compound & symmetry & method & remark & result \\
\hline
FePtB$_{2}$ & Amm2 & PBE & another spin order may be lower & magnetic moment 1.28 μB/formula unit \\
tetragonal zircon BiVO4 & I41/amd & HSE06 & - & net moment 0.00 μB/formula unit \\
RuCo$_{2}$Ni$_{2}$Al$_{5}$ & R3m & HSE06 & another spin order may be lower & total magnetic moment 2.37 μB/formula unit \\
Pb$_{5}$O$_{8}$ & C2/m & HSE06 & - & total spin moment per formula unit 0.00 μB \\
Ca5P3H & P63/mcm & r²SCAN & - & magnetic moment per formula unit 0.00 μB \\
Rh2 Si2 Tb1 & I4/mmm, No. 139 & r²SCAN & 4f moments left out & total magnetic moment 0.00 μB per formula unit \\
MgAl2ZrN4 & I-4 & r²SCAN & - & net magnetic moment 0.00 μB/formula unit \\
Ba$_{7}$Pt$_{2}$Bi$_{2}$ & Imm2 & r2SCAN+rVV10 & - & net moment per formula unit 0.00 μB \\
NaBVO4 & I-4 & r²SCAN & another spin order may be lower & total magnetic moment 1.00 μB per formula unit \\
CrCu$_{5}$P & P4/mmm & PBEsol & not the ground state & total magnetic moment 4.12 μB/formula unit \\
KAgInBr$_{6}$ & P312 & r2SCAN+rVV10 & - & magnetic moment 1.00 μB/formula unit \\
Fe$_{5}$Co$_{6}$Ga & Immm & r²SCAN & - & total magnetic moment 24.87 μB per formula unit \\
TiNi$_{7}$ & P$\bar{6}$m2 & r²SCAN & - & magnetic moment 2.4 μB/formula unit \\
Cu(BF$_{4}$)F & C2/c & r²SCAN & - & magnetic moment 0.00 μB per formula unit \\
Tl2Hg5Te8 & I-4m2 & r2SCAN+rVV10 & - & total spin moment per formula unit 0.00 μB \\
UB4 & P4/mbm & HSE06+D3 & in its own antiferromagnetic order & net moment 0.00 μB/formula unit \\